Calculated properties

Calculations on cubic BaTiO3 in Pm-3m with revPBE yield a unit-cell volume (Z = 1) of 66.52 Å³.

With r2SCAN+rVV10, we obtain for AgSb4Se7 in P-3m1 a volume of the conventional unit cell (Z = 1) of 309.7 Å³.